monoclinic BaK2O12S12 in P2/c, no. 13 by DFT (r2SCAN) -> electrons per atom (filled shells, O 2p) 4.9, band centre from the valence band top (filled shells, O 2p) -3.55 eV